DFT results

* MgHfN2 (space group R-3m): r²SCAN formation energy -1.67 eV/atom
* Sr4GaSi3 (space group Pmm2): r²SCAN superconducting temperature at other mu star (0.10) 0.00 K, superconducting temperature at other mu star (0.16) 0.00 K
* Mg3Sn2O7 (space group Cmc21), holes: HSE06 with spin–orbit coupling (remark: The holes are so heavy that they may hop rather than move in bands, which the calculation assumes) Seebeck coefficient at 300 K (doping 1e+18 per cm³) 798 μV/K, Seebeck coefficient at 300 K (doping 1e+19 per cm³) 600 μV/K, Seebeck coefficient at 300 K (doping 1e+20 per cm³) 402 μV/K, Seebeck coefficient at 300 K (doping 1e+21 per cm³) 205 μV/K
* Ta2AuAl (space group I4/mmm): GGA-PBEsol bulk modulus 193 GPa
* Y2Co15Al2 (space group R-3m): r2SCAN with spin–orbit coupling orbital moments (spins along c, Al) -0.002 μB
* Mg3In4 (space group Cmmm): r²SCAN colour CIELAB (L*) 93, colour CIELAB (a*) -1, colour CIELAB (b*) 0.00, colour CIELAB (C*) 1
* W6NiGa (space group Pm-3): PBEsol+DMFT largest lasting moment of a d shell in the paramagnet 0.088 μB, largest instantaneous moment of a d shell 1.099 μB, mass enhancement of the quasiparticles 1.096
* niningerite (MgS), P-for-S substitution (PS): r2SCAN with HSE06 band edges unpaired electrons (charge +3) 0.00, unpaired electrons (charge +1) 0.00, unpaired electrons (charge 0) 1, unpaired electrons (charge -1) 0.00
* hollandite KIr4O8 (space group C2/m): r²SCAN resistivity times mean free path along worst axis 302 ×10⁻¹⁶ Ω m²
* antifluorite K2OsBr6, +2% uniaxial strain along [111]: DFT-LDA computed band gap 0.00 eV
* CdNi5 (space group Cmmm): rVV10 density of states within about 0.2 eV of the Fermi level 1.451 states/eV per atom, spin polarisation near the Fermi level -67.93 %, largest spin moment on one atom 0.509 μB, magnetocrystalline anisotropy (positive for an easy axis) -0.007 meV/atom, magnetocrystalline anisotropy per volume (positive for an easy axis) -0.093 MJ/m³, orbital moment of the most magnetic element 0.044 μB
* Hg5SeS4 (space group P3m1): r2SCAN+rVV10 (remark: may be too low, without LO-TO splitting) highest phonon frequency 285 cm-1